Zn2SSe (space group I-42d, No. 122) was studied in DFT-r2SCAN, where its cell volume equals 337.1 Å³ and its number of atoms in the cell equals 16. Within DFT-PBE, epsilon-dititanium nitride is found to have a unit cell volume (6 atoms) of 74.41 Å³. Within DFT-r2SCAN, TlZn2RhSe4 (space group R-3m, No. 166) is found to have a unit cell volume (hexagonal axes) of 550.8 Å³, a number of atoms in the cell of 24 and a volume per atom of 22.95 Å³. Within MACE-MPA-0 (machine-learned potential), PbGeSi10 (space group Cm, No. 8) is found to have a unit cell volume (Z = 2) of 529.5 Å³.